We ran DFT (r2SCAN) on Na₂Te₄O₉ [P1̄] and found that its total spin moment per formula unit is 0.00 μB.

We ran DFT (r2SCAN) on Pd₅Ag₂Si₃ [P1̄] and found that its net magnetic moment is 0.00 μB/formula unit.